According to strained cells' stresses (r2SCAN+rVV10), PbSnGe2Te4 (R3m) (temperature: 900, bands: hse06, carriers: electrons, doping: 19) has a longitudinal modulus, as AMSET was given it of 65 GPa.
At the hybrid DFT (HSE06) level, the Sr(La)–V(Al) pair in rhombohedral perovskite lanthanum aluminate (remark: a level of Sr_La–v_Al may be missing) shows a binding energy (positive if they attract) (Sr_La(-1) + v_Al(-3) → Sr_La–v_Al(-4)) of -0.39 eV.
At the DFT (r2SCAN) level, a neutral V(Ba) center in ordered Ba0.5Ca0.5Ga2O4 (Imm2) (Ba-rich) shows a formation energy of 10.95 eV.
At the DFT (r2SCAN) level, ThPdSi (I4_1md) shows a shear modulus of 35 GPa and a Young's modulus of 97 GPa.
At the DFT (r2SCAN) level, TaCoAl (Cmcm) shows a largest spin moment within a sphere of 1.13 μB.
At the DFT (r2SCAN) level, Mn3CdTeO8 (Fdd2) shows a net magnetic moment of 0.00 μB per atom.
At the r2SCAN with HSE06 band edges level, ScPd2Ga on N-terminated diamond(001) (remark: this method failed its lab check) shows an electron barrier of 3.30 eV and a hole barrier of 1.99 eV.
At the DFT (r2SCAN) level, CeMgNi2As2 (P-3m1) shows a plasma frequency of 2.45 eV, a rms Fermi velocity of 2.46 ×10⁵ m/s, a resistivity times mean free path of 22.7 ×10⁻¹⁶ Ω m², a lowest plasma frequency of 2.18 eV, a highest plasma frequency of 2.57 eV and a resistivity times mean free path along best axis of 21.5 ×10⁻¹⁶ Ω m².
According to DFT (r2SCAN), LaSc4S6 (Cmcm) has an absorption of a small sphere in water (400 to 700 nm) of 12 μm²/μm³ and an absorption of a small sphere in water (700 to 1350 nm) of 22 μm²/μm³.
At the r2SCAN+rVV10 level, amorphous Si37B34P29 oxide (remark: a learned potential made the glass) shows a density of 2.29 g/cm³.
According to DFT (r2SCAN), La2Cu2Al (Immm) has a width of hyperbolic range of 0.00 eV and a mean interband ε2 from 800 to 2500 nm of 45.
According to DFT (r2SCAN), Zr4CP2N (P-3m1) has a resistivity times mean free path along worst axis of 37.7 ×10⁻¹⁶ Ω m².